HfTa2Ge2 (100) surface (P4/mbm, #127), slab thickness = 6.9 Å; r²SCAN; avg. NN distance rNN 2.659 Å; extent of the slab's atomic coordinates along the surface normal 5.539 Å; min. internuclear distance 2.609 Å
Hf2PTe2 in bilayer form; r2SCAN+rVV10 (remark: this method failed a lab check: work of separation); work of separation 0.349 J/m^2